When YCuZn (Pnma) is calculated with r2SCAN, the volume of the conventional unit cell is 222.5 Å³ and the number of atoms in the cell is 12.

We ran r2SCAN on SnSi4C2Ge3 (Imm2) and found that its volume of the conventional unit cell (20 atoms) is 346.0 Å³.

We ran HISS on Ag2ZnSiS4 (I-4) and found that its volume of the conventional unit cell is 333.3 Å³, its number of formula units Z is 2 and its volume per atom is 20.83 Å³.

When ZrPt2Si3 (I4/mmm) is calculated with r2SCAN, the volume of the conventional unit cell (24 atoms) is 393.9 Å³ and the volume per atom is 16.41 Å³.

When Sr16Bi7PdPtSc7O48 (P1) is calculated with r2SCAN, the volume of the conventional unit cell (80 atoms) is 1090 Å³.

We ran MACE-MPA-0 (machine-learned potential) on Fe5Zn (Cmmm) and found that its volume of the conventional unit cell (12 atoms) is 145.6 Å³.

We ran r2SCAN on KNi2B2 (Cmcm) and found that its volume of the conventional unit cell (Z = 4) is 329.6 Å³ and its volume per atom is 16.48 Å³.

When La3Y3Zn3Mg2Al (Imm2) is calculated with r2SCAN, the volume of the conventional unit cell (Z = 2) is 633.3 Å³.

When Ge7Si5 (R3) is calculated with PBEsol, the volume of the conventional unit cell (hexagonal axes, Z = 3) is 773.2 Å³.

We ran mBEEF on La2ZnO2 (I4/mmm) and found that its volume of the conventional unit cell (10 atoms) is 222.1 Å³ and its volume per atom is 22.21 Å³.

We ran LDA on ScPbPCl2 (P-6m2) and found that its volume of the conventional unit cell is 161.1 Å³ and its number of formula units Z is 1.

We ran PBE on GaAs and found that its volume of the conventional unit cell is 189.8 Å³ and its number of atoms in the cell is 8.

When La3IrPt2Ga3 (P-62m) is calculated with r2SCAN, the volume of the conventional unit cell is 193.8 Å³ and the number of atoms in the cell is 9.

We ran r2SCAN on Sc3Si5 (P-62m) and found that its volume of the conventional unit cell is 133.5 Å³ and its number of atoms in the cell is 8.

When LuYBi2 (R-3m) is calculated with r2SCAN, the volume of the conventional unit cell (hexagonal axes) is 369.2 Å³, the number of atoms in the cell is 12 and the volume per atom is 30.77 Å³.

When TlSeO4 (R-3) is calculated with r2SCAN, the volume of the conventional unit cell (hexagonal axes, Z = 6) is 576.7 Å³.

When InVSe4 (Pmn2_1) is calculated with PBE+D3(BJ), the volume of the conventional unit cell is 263.7 Å³, the number of formula units Z is 2 and the volume per atom is 21.97 Å³.

We ran r2SCAN on Ta5Co (Cmmm) and found that its volume of the conventional unit cell (Z = 10) is 1018 Å³ and its volume per atom is 16.96 Å³.

We ran r²SCAN+rVV10 on Ti2Au3Cd2 (I4/mmm) and found that its volume of the conventional unit cell is 247.9 Å³ and its number of formula units Z is 2.

When VCr2Co3Rh2 (C2/m) is calculated with PBEsol, the volume of the conventional unit cell (Z = 2) is 184.2 Å³ and the volume per atom is 11.52 Å³.

We ran rSCAN on NaLaTi2O6 (Amm2) (remark: doubtful) and found that its volume of the conventional unit cell (Z = 2) is 233.8 Å³.

We ran HSEsol on Al2Se3 (Cc) and found that its volume of the conventional unit cell is 488.0 Å³ and its number of formula units Z is 4.

We ran PBEsol on BaPd2Sb (R-3m) and found that its volume of the conventional unit cell (hexagonal axes, Z = 3) is 298.8 Å³ and its volume per atom is 24.90 Å³.

We ran r²SCAN+rVV10 on TlCdI3 (Cmcm) and found that its volume of the conventional unit cell is 720.6 Å³ and its number of atoms in the cell is 20.